Calculated properties

Task: estimate the DFT-r2SCAN result for tetragonal ZrPt₆In (space group No. 123).
Answer: volume of the unit cell (Z = 1) 129.8 Å³ and volume per atom 16.22 Å³

Task: estimate the DFT-r2SCAN result for tetragonal CaNi₂Cu₄ (space group No. 139).
Answer: volume of the unit cell 185.8 Å³, number of formula units Z 2 and volume per atom 13.27 Å³

Q: What does rMS-RPBEl give for Sn2GeSi (space group Pmm2)?
A: The volume of the unit cell is 112.8 Å³ and the number of atoms in the cell is 4.

Task: estimate the B3LYP result for trigonal CaZn₂N₂ (space group No. 164).
Answer: volume of the unit cell 63.70 Å³ and number of atoms in the cell 5

Task: estimate the DFT-PBE result for tetragonal Mn₂Co₃NiGe₂ (space group No. 122).
Answer: volume of the unit cell (Z = 4) 383.0 Å³

Task: estimate the DFT-r2SCAN result for tetragonal Pd₃Pt₂ (space group No. 139).
Answer: volume of the unit cell 150.9 Å³ and number of atoms in the cell 10

Q: What does DFT-HSE06 give for monoclinic MgSnPAs (space group No. 9)?
A: The volume of the unit cell (16 atoms) is 418.7 Å³ and the volume per atom is 26.17 Å³.

Task: estimate the PET-MAD-S 1.6 (machine-learned potential) result for monoclinic Mg₅S₃Se₂ (space group No. 8).
Answer: volume of the unit cell 482.0 Å³ and number of atoms in the cell 20